Computed values

triclinic As3 Be1 Ge2 Mg1 P1 (space group P1)
functional: HSE06
remark: doubtful: it includes the strain energy of another functional's geometry
energy of mixing from MgBeGe2P4 and MgBeGe2As4 in the I-4 structure: 2.635 meV/atom